According to r2SCAN, the (111) surface plane of clathrate-I Na4Si23 (outermost layer Si, subsurface Na and 3 Si) has a work function of 3.46 eV. According to r2SCAN, Sc2GeSe in No. 166 has a formation energy of -1.42 eV per atom. At the r2SCAN level, magnesium platinum silicide (MgPtSi) in No. 62 shows an elastic constant (C44) of 44.8 GPa, an elastic constant (C55) of 45.0 GPa and an elastic constant (C66) of 21.6 GPa. According to HSE06, zirconium sulfide (ZrS) in No. 129 has a formation energy of -1.62 eV per atom. According to r²SCAN+rVV10, CuAlCl5 in C2/c has a mean electron effective mass of 2.70 electron masses. At the r2SCAN level, calcium yttrium hydride (CaYH4) in No. 123 shows a shear modulus of 46 GPa and a Young's modulus of 111 GPa. At the r2SCAN level, LaPd2Bi in P63/mmc shows a states at the Fermi level of 0.44 per eV per atom. According to r2SCAN, HfZrPd2Cu2In2 in No. 115 has a mean interband ε2 from 800 to 2500 nm of 26. According to r2SCAN, the (012) surface of BaSrCa2Si2 in Pmn21 (remark: may be polar) has a surface energy of 0.74 J/m². At the r²SCAN+D3(BJ) level, C4Cl3CoO4Si in No. 146 (at 3 GPa) (remark: doubtful) shows a hole mass (harmonic mean over directions) of 6.519 m_e. According to r2SCAN, the (331) surface of antifluorite Rb2O in Fm-3m has a surface energy of 0.26 J/m². At the r²SCAN+rVV10 level, TiTc(110) [Pm-3m] on top of BaBiO3(111) [C2/m] shows a shortest distance across of 1.96 Å and an interface dipole of 0.48 eV. At the r2SCAN level, intermetallic HfRuPdGa in No. 119 shows a formation energy of -0.69 eV per atom. At the r2SCAN level, cadmium thiogallate (CdGa2S4) shows an elastic constant (C11) of 63.6 GPa, an elastic constant (C12) of 28.8 GPa, an elastic constant (C13) of 37.0 GPa, an elastic constant (C33) of 60.0 GPa, an elastic constant (C44) of 34.8 GPa and an elastic constant (C66) of 30.1 GPa. According to dielectric-dependent PBE0, GaN with an Al0.7Ti0.3O1.2N0.3 overlayer (remark: a learned potential made the glass) has a computed insulator gap of 4.899 eV. At the r2SCAN level, iron cobalt boride (Fe2CoB2) in No. 71 shows a magnetisation of 1.46 T and a spin polarisation at Fermi level of -61 %.